{"compound": "ZnSiPBi", "space_group": "No. 9", "method": "DFT-PBEsol", "volume of the unit cell [Å³]": 378.0, "number of formula units Z": 4}
{"compound": "rock-salt NaBr", "space_group": "Fm-3m", "method": "SevenNet-l3i5 (machine-learned potential)", "unit cell volume (8 atoms) [Å³]": 220.3, "volume per atom [Å³]": 27.54}
{"compound": "(NH4)2CrF5", "space_group": "No. 62", "method": "r2SCAN+U+rVV10", "conventional cell volume (64 atoms) [Å³]": 505.6}
{"compound": "Zr2ZnN", "space_group": "No. 194", "method": "DFT (r2SCAN)", "volume of the unit cell (8 atoms) [Å³]": 130.3, "volume per atom [Å³]": 16.29}
{"compound": "Au9HgSn2", "space_group": "C2", "method": "DFT-PBE", "conventional cell volume (Z = 2) [Å³]": 464.3}
{"compound": "Fe5Si", "space_group": "No. 123", "method": "hybrid DFT (HSE06)", "unit cell volume (6 atoms) [Å³]": 72.93}
{"compound": "Pd2AlSn3", "space_group": "No. 224", "method": "DFT-PBEsol", "unit-cell volume [Å³]": 251.3, "number of formula units Z": 2, "volume per atom [Å³]": 20.94}
{"compound": "ThTeSe2", "space_group": "No. 11", "method": "vdW-DF-cx", "conventional cell volume [Å³]": 238.8, "number of atoms in the cell": 8, "volume per atom [Å³]": 29.85}
{"compound": "Y2Co7B3", "space_group": "No. 191", "method": "DFT (r2SCAN)", "unit cell volume [Å³]": 276.5, "number of formula units Z": 2, "volume per atom [Å³]": 11.52}
{"compound": "Mn5O8", "space_group": "No. 31", "method": "r2SCAN+U", "volume of the conventional unit cell [Å³]": 276.4, "number of formula units Z": 2}
{"compound": "LaHfTa2N5", "space_group": "No. 63", "method": "DFT-PBE", "conventional cell volume [Å³]": 450.7, "number of formula units Z": 4}
{"compound": "Pb2SrS3", "space_group": "No. 71", "method": "DFT (r2SCAN)", "volume of the conventional unit cell [Å³]": 324.3, "number of formula units Z": 2, "volume per atom [Å³]": 27.03}
{"compound": "InBiO4", "space_group": "No. 65", "method": "vdW-DF3-opt1", "unit cell volume [Å³]": 163.1, "number of formula units Z": 2, "volume per atom [Å³]": 13.59}
{"compound": "Sb2OS2", "space_group": "No. 36", "method": "DFT (r2SCAN)", "volume of the unit cell (20 atoms) [Å³]": 440.2}
{"compound": "KBiZr2O6", "space_group": "No. 146", "method": "DFT (r2SCAN)", "unit cell volume (hexagonal axes) [Å³]": 431.1, "number of atoms in the cell": 30}
{"compound": "Ba3Cu4Sb4", "space_group": "No. 12", "method": "DFT (r2SCAN)", "unit cell volume (22 atoms) [Å³]": 590.0, "volume per atom [Å³]": 26.82}
{"compound": "Cd4MnTe5", "space_group": "No. 44", "method": "MACE-MPA-0 (machine-learned potential)", "unit cell volume [Å³]": 720.5, "number of formula units Z": 2}
{"compound": "CoS2", "space_group": "Pnnm", "method": "r2SCAN+rVV10", "cell volume V [Å³]": 85.38, "number of formula units Z": 2}
{"compound": "InBO3", "space_group": "No. 59", "method": "MACE-MPA-0 (machine-learned potential)", "cell volume V (Z = 2) [Å³]": 115.7}
{"compound": "Eu5Mn2C6", "space_group": "No. 166", "method": "PBE+U", "unit-cell volume (hexagonal axes) [Å³]": 764.8, "number of atoms in the cell": 39}
{"compound": "BaSrZnSeO6", "space_group": "No. 216", "method": "MACE-MPA-0+D3(BJ) (machine-learned potential)", "volume of the conventional unit cell [Å³]": 499.7, "number of formula units Z": 4, "volume per atom [Å³]": 12.49}
{"compound": "HfCl4", "space_group": "No. 121", "method": "PET-OMAD-S+D3(BJ) (machine-learned potential)", "conventional cell volume [Å³]": 288.3, "number of formula units Z": 2}
{"compound": "NiAs-type ZrTe", "space_group": "No. 194", "method": "DFT-PBEsol", "unit cell volume [Å³]": 92.02, "number of atoms in the cell": 4}
{"compound": "TaNbSn4", "space_group": "No. 97", "method": "DFT-PBEsol", "unit cell volume [Å³]": 261.9, "number of formula units Z": 2, "volume per atom [Å³]": 21.83}